Computed values

Compound; Symmetry; Case; Theory; Remark; Result
silver selenite; No. 14; V_Ag, site 4e at 0.22 0.75 0.1; r2SCAN with HSE06 band edges; further charges may be stable; "zero-phonon line (ZPL) for electron capture at q = 0 2.51 eV; relaxation energy E_rel (electron capture, initial charge 0) 0.68 eV; average phonon energy for electron capture in charge state 0 44 meV; Huang–Rhys factor S (lower bound, electron capture, q = 0) 15.4; classical barrier for electron capture by multiphonon emission at a center of charge 0 1.23 eV; emission peak energy for radiative electron capture in charge state 0 1.83 eV"
NiAs-type ScTe; P63/mmc; -; r2SCAN+rVV10; -; "average on-site IFC (Sc) 88 N/m; average on-site IFC (Te) 117 N/m"
Y2NiAg; No. 11; -; r2SCAN meta-GGA; -; "EFG Vzz (Ni) -2.57 ×10²¹ V/m²; asymmetry parameter of the electric field gradient at Ni 0.62; abs(CQ) for Ni 10.1 MHz; maximum nickel nuclear quadrupole resonance (NQR) frequency 5.35 MHz; EFG Vzz (Ag) -8.27 ×10²¹ V/m²; asymmetry parameter of the electric field gradient at Ag 0.40"
41.9In2O3·45ZnO·8.5Al2O3·4.7Ga2O3 glass; -; -; r2SCAN+rVV10; a learned potential made the glass; "mass per unit volume 6.101 g/cm³; Young's modulus E 102.164 GPa; average cation coordination number 5.024; average distance between bonded atoms 2.067 Å; energy of formation -1.893 eV/atom"
YAG garnet; -; Cr_Y, in the growth that favours it most; r2SCAN with HSE06 band edges; further charges may be stable; "E_form at the VBM (q = +3) 0.50 eV; E_form at the VBM (q = +2) -0.34 eV; E_form at the VBM (q = +1) 0.09 eV; E_form at the VBM (q = 0) 1.77 eV; E_form at the VBM (q = -1) 6.02 eV; E_form at the VBM (q = -2) 12.38 eV"
CaLaPd2As2; No. 164; +3.6% uniaxial strain along [11-20]; r2SCAN+D3(BJ); -; "density of states within about 0.2 eV of the Fermi energy 0.298 states/eV per atom; uniaxial stress σ (positive in tension) 3.998 GPa"
NaCl(110) [Fm-3m]/Cu3VS4(110) [P-43m] interface, fit 2; -; -; r2SCAN+rVV10; -; "ideal work of separation (W_sep) 0.686 J/m²; shortest distance across the interface 2.20 Å; interfacial dipole shift -0.382 eV"
RaSrBr4; No. 166; +3% biaxial strain in the (0001) plane, other dimensions held; r2SCAN meta-GGA; -; "E(ε) − E(0) 11.53 meV atom⁻¹; average in-plane stress (tensile positive) 1.527 GPa"
MgHfZr2N4; No. 10; -; r2SCAN meta-GGA; -; "interband ε2 at 0.5 eV 6.7; interband ε2 at 0.75 eV 5.4; interband ε2 at 1 eV 2.5; interband ε2 at 1.25 eV 2.3; interband ε2 at 1.5 eV 2.5; interband ε2 at 2 eV 3.6"
Ru2AlP; No. 4; temperature: 300; Boltzmann equation in the hybrid HSE06; -; "average lattice thermal conductivity at 300 K (HSE06) 15.1 W/mK; HSE06-BTE phonon thermal conductivity at 300 K, minimised over all directions 13.51 W/mK; max/min LTC anisotropy at 300 K (DFT-HSE06 + BTE) 1.19; HSE06-BTE average phonon linewidth normalized by frequency at 300 K 0.55 %; κC/(κP + κC) at 300 K (phonon BTE, HSE06) 0.51 %"
Ta14NbAl; Cmmm; -; r2SCAN meta-GGA; -; "elastic stiffness constant C11 262 GPa; elastic stiffness constant C12 160 GPa; elastic stiffness constant C13 168 GPa; elastic stiffness constant C22 285 GPa; elastic stiffness constant C23 134 GPa; elastic stiffness constant C33 282 GPa"
YAu8Al2; No. 12; -; r2SCAN meta-GGA; metallic, and in good metals electrons carry most of the heat; "bulk-to-shear modulus ratio 5.98; longitudinal acoustic velocity 3.23 km/s; transverse sound velocity 1.19 km/s; Debye sound velocity vD 1.35 km/s; Debye temperature TD 153 K; theoretical minimum κL 0.45 W/mK"
GeSiS4; I-4; S on Ge's site; r2SCAN with HSE06 band edges; -; "trap level Et − Ev (-/2-) 2.69 eV; trap depth Ec − Et (-/2-) 0.89 eV"
Zr3Mo; No. 123; -; r2SCAN meta-GGA; -; "interband ε2 at 0.5 eV 83; interband ε2 at 0.75 eV 66; interband ε2 at 1 eV 27; interband ε2 at 1.25 eV 24; interband ε2 at 1.5 eV 23; interband ε2 at 2 eV 18"
Sr3GeO5; No. 130; V_O, site 4c at 0.25 0.25 0.29; r2SCAN with HSE06 band edges; further charges may be stable; "trap level Et − Ev (2+/+) 2.90 eV; trap depth Ec − Et (2+/+) 1.73 eV; trap level Et − Ev (+/0) 4.08 eV; trap depth Ec − Et (+/0) 0.54 eV"
CuBe2GaTe4; No. 121; -; r2SCAN with spin–orbit coupling; The undoped crystal's own electrons and holes change the coefficient by 10 μV/K or more up to 10¹⁸ per cm³ at 900 K, and the second set's often at heavier doping and lower temperature too. Those values hang on the gap, and on giving electrons and holes the same relaxation time. r2SCAN usually makes a gap too narrow. HSE06 gives these bands a gap of 1.37 eV; "intrinsic σ/τ along the a axis at 600 K 0.00050 ×10¹⁸ per Ω m s; intrinsic σ/τ along the a axis at 900 K 0.017 ×10¹⁸ per Ω m s; intrinsic electrical conductivity in the c direction divided by the relaxation time at 600 K 0.00054 ×10¹⁸ per Ω m s; intrinsic electrical conductivity in the c direction divided by the relaxation time at 900 K 0.018 ×10¹⁸ per Ω m s"